Calculated properties

According to r2SCAN+rVV10, the (001) monoclinic PdH₂S₄O₁₄ surface [P2₁/c] (terminated by O over O and O) has an out-of-plane displacement of outer oxygen atoms (positive away from the slab centre) of 0.01 Å.
At the r2SCAN+rVV10 level, triclinic C₂₈H₂₄N₈O₁₀Zn [P1̄] shows a volume of 9 Å^3/atom.